{"compound": "MnFeIr2Co2In2", "space_group": "I222", "method": "PBEsol", "unit-cell volume (32 atoms) [Å³]": 450.6}
{"compound": "CsZnInTe3", "space_group": "C2/c", "method": "r2SCAN", "unit cell volume [Å³]": 3720, "number of atoms in the cell": 96}
{"compound": "cobalt niobate", "space_group": "C2/m", "method": "HSE06", "unit cell volume [Å³]": 220.9, "number of atoms in the cell": 18}
{"compound": "AgVP2Se6", "space_group": "P1", "method": "r2SCAN+rVV10", "cell volume (Z = 1) [Å³]": 235.0}
{"compound": "Rb4Ba6Ni5Ir5O30", "space_group": "R-3m", "method": "r2SCAN", "cell volume V (hexagonal axes) [Å³]": 2073, "number of atoms in the cell": 150, "volume per atom [Å³]": 13.82}
{"compound": "HgInBiTe", "space_group": "Cmmm", "method": "r2SCAN+rVV10", "volume of the conventional unit cell [Å³]": 618.7, "number of formula units Z": 4}
{"compound": "CoNiBe2", "space_group": "Fm-3m", "method": "r2SCAN", "volume of the conventional unit cell (Z = 4) [Å³]": 136.5, "volume per atom [Å³]": 8.530}
{"compound": "lithium gadolinium molybdate", "space_group": "P2/c", "method": "r2SCAN", "unit cell volume [Å³]": 295.0, "number of formula units Z": 2}
{"compound": "lizardite-2H1 (Mg3Si2O5(OH)4)", "method": "r2SCAN+rVV10", "unit cell volume (Z = 2) [Å³]": 351.4}
{"compound": "MnAuSb", "space_group": "P4/nmm", "method": "PBEsol", "remark": "not the ground state", "cell volume V (6 atoms) [Å³]": 121.3, "volume per atom [Å³]": 20.22}
{"compound": "Mg8CuAg2In3", "space_group": "P4/mmm", "method": "r2SCAN", "volume of the unit cell [Å³]": 285.0, "number of atoms in the cell": 14, "volume per atom [Å³]": 20.36}
{"compound": "hcp gold", "space_group": "P6_3/mmc", "method": "BLYP", "unit cell volume [Å³]": 39.15, "number of atoms in the cell": 2}
{"compound": "SnSiGe2O8", "space_group": "Imm2", "method": "PBEsol", "conventional cell volume (24 atoms) [Å³]": 233.2, "volume per atom [Å³]": 9.716}
{"compound": "TiWC2", "space_group": "R3m", "method": "HSE06", "unit cell volume (hexagonal axes, Z = 3) [Å³]": 121.6}
{"compound": "Cu3SbSe3", "space_group": "R-3", "method": "r2SCANh", "volume of the unit cell (hexagonal axes, Z = 6) [Å³]": 902.2, "volume per atom [Å³]": 21.48}
{"compound": "CaAs", "space_group": "P6_3/mmc", "method": "r2SCAN+rVV10", "unit-cell volume (Z = 2) [Å³]": 103.0}